Q: What does GGA-PBEsol give for tetragonal Ta₂Ru (space group #123)?
A: The volume of the unit cell (Z = 2) is 97.13 Å³.

Q: What does r²SCAN give for rhombohedral Cd₃HgS₂Se₂ (space group #160)?
A: The cell volume V (hexagonal axes, 24 atoms) is 653.8 Å³.

Task: estimate the GGA-PBEsol result for monoclinic FrRbCuAgTe₂ (space group #12).
Answer: volume of the conventional unit cell 802.6 Å³ and number of formula units Z 4

Task: estimate the HSE result for NiF3 (space group P312).
Answer: unit cell volume (8 atoms) 84.80 Å³

Task: estimate the GGA-PBE result for orthorhombic CrSCl (chromium sulfide chloride) (space group #62).
Answer: unit cell volume 244.8 Å³, number of atoms in the cell 12 and volume per atom 20.40 Å³

Q: What does r2SCAN+rVV10 give for BaSiN2 (space group C2/c)?
A: The unit cell volume (Z = 4) is 256.3 Å³ and the volume per atom is 16.02 Å³.

Task: estimate the GGA-PBEsol result for ZnAl2Te4 (space group Pmn21).
Answer: conventional cell volume (14 atoms) 418.6 Å³

Q: What does mBEEF give for monoclinic NbPd₂ (space group #12)?
A: The unit cell volume is 91.78 Å³ and the number of formula units Z is 2.

Q: What does r²SCAN give for orthorhombic Zr₃PdBi₇ (space group #62)?
A: The cell volume V (Z = 4) is 1144 Å³.

Task: estimate the SevenNet-0 (machine-learned potential) result for monoclinic Sc₂InAl₃Cd₃O₁₂ (space group #8).
Answer: unit cell volume 520.3 Å³, number of formula units Z 2 and volume per atom 12.39 Å³

Q: What does r²SCAN give for tetragonal V₂Mo₂C₃ (space group #139)?
A: The cell volume V (14 atoms) is 148.7 Å³.

Q: What does LDA give for cubic NpCo₂ (space group #227) (remark: doubtful)?
A: The cell volume V (24 atoms) is 302.1 Å³.